Simulation summary

formula  symmetry  case  functional  remark  result
tetragonal MgCl2  #122  -  r2SCAN+rVV10  -  net magnetic moment μ 0.0 μ_B/atom
tetragonal In3GaAl2Sb6  #115  -  DFT (PBEsol)  -  lowest ω_opt(Γ) (< 0 if imaginary) 33.06 cm-1; mean phonon thermal conductivity κ_ph at a temperature of 300 K 10.93 W/m·K; lattice thermal conductivity perpendicular to the c axis at 300 K 12.23 W/m·K; c-axis lattice thermal conductivity at 300 K 8.342 W/m·K; κ_l,avg (300 K, no isotope scattering) 11.00 W/m·K
triclinic Ca4HfN4  #2  -  HSE06 hybrid DFT  -  enthalpy of formation -1.2 eV per atom
Si0.64Zn0.23Zr0.13O1.77 glass  -  -  r2SCAN+rVV10  a learned potential made the glass  harmonic vibrational heat capacity per unit mass at 100 K 0.243 J/(g K); harmonic vibrational heat capacity per unit mass at 150 K 0.366 J/(g K); harmonic vibrational heat capacity per unit mass at 200 K 0.465 J/(g K); harmonic vibrational heat capacity per unit mass at 250 K 0.546 J/(g K); harmonic vibrational heat capacity per unit mass at 300 K 0.612 J/(g K); harmonic vibrational heat capacity per unit mass at 400 K 0.708 J/(g K)
monoclinic Tl3TcF7  #8  -  r2SCAN+rVV10  -  ΔE to next VB (same spin) 0.01 eV
CaTiO3(100)/CuGaS2(110) junction  -  -  r2SCAN+rVV10  -  work of separation 1.05 J m⁻²; minimum distance across the interface d_min 1.90 angstrom; dipole-induced potential shift at the interface -1.35 eV
C6H16Al2Cl4N2  P-1  -  HSE06+BSE  -  E_b^exc of the direct-exciton ground state 1.707 eV; E_X (lowest bright state) 5.816 eV; refractive index at 589 nm including excitonic effects 1.694
BaTe3(100)/Si(111) junction  -  -  r2SCAN+rVV10  -  minimum distance across the interface d_min 2.50 angstrom
orthorhombic I  Cmce  -  r2SCAN+rVV10  -  m*_DOS (electrons) 3.3 m0; effective density of states in the conduction band at 300 K 1.5e+20 per cm³; energy separation to the next conduction band 0.31 eV; hole effective mass 0.39 m0; valence-band density-of-states effective mass 3.8 m0; VB effective density of states at 300 K 1.9e+20 per cm³
monoclinic Na14Cu7Ti5Sn2O28  #12  -  derived from displacements and Berry phases for the dielectric response (r2SCAN+U)  -  frequency of the softest polar mode 134 cm-1
trigonal CsGaMo2O8  #164  -  HSE06 hybrid DFT  -  calculated band-gap energy 5.6 eV
monoclinic Y4SbAsSe2  #10  -  r2SCAN+rVV10  -  absorption cross section per unit volume of a small sphere in water from 400 to 700 nm 11 μm²/μm³; absorption cross section per unit volume of a small sphere in water from 700 to 1350 nm 21 μm²/μm³
cubic Sr3Ta4O12(310)  #229  -  r2SCAN meta-GGA  -  surface energy σ 1.3 J m⁻²
orthorhombic Y3CrS6  #58  at 300 K  r2SCAN meta-GGA  -  phononic part of the thermal conductivity for heat flow along the crystallographic a axis 1.6 W/m·K; lattice thermal conductivity κ_l in the b direction 2.1 W/m·K; κ_lat (c axis) 5.4 W/m·K
monoclinic LaPtAu2  #15  +0.8% uniaxial strain along [100]  DFT (PBEsol)  -  calculated band-gap energy 0.0 eV
rhombohedral CuGeO3  #148  at 600 K  r2SCAN meta-GGA  -  median heat-carrier MFP 16 nm; median group velocity of heat-carrying phonons 2.6 km/s; median phonon scattering time for heat-carrying modes 5.7 ps